Simulation summary

compound; symmetry; method; result
La₂SnSb; Cmcm; r2SCAN+rVV10; "energy above hull 14 meV/atom; cohesive energy 4.90 eV/atom; states at Fermi level 0.50 per eV per atom; unenhanced Sommerfeld coefficient 4.68 mJ/(mol K²); density 6.42 g/cm³; formation energy with spin-orbit coupling -1.222 eV/atom"
CoNi₁₄Ga; Amm2; r²SCAN; "energy above hull 42 meV/atom; cohesive energy 4.57 eV/atom; states at Fermi level 1.11 per eV per atom; unenhanced Sommerfeld coefficient 41.9 mJ/(mol K²); density 9.23 g/cm³"
Pt2SnSb3; Pm; r²SCAN; "energy above hull 0.0 meV/atom; cohesive energy 4.23 eV/atom; states at Fermi level 0.23 per eV per atom; unenhanced Sommerfeld coefficient 3.18 mJ/(mol K²); density 10.22 g/cm³; formation energy with spin-orbit coupling -0.503 eV/atom"
Nb₄GaC₂S; P6̄m2; r²SCAN; "energy above hull 16 meV/atom; cohesive energy 6.61 eV/atom; states at Fermi level 0.33 per eV per atom; unenhanced Sommerfeld coefficient 6.24 mJ/(mol K²); density 7.31 g/cm³"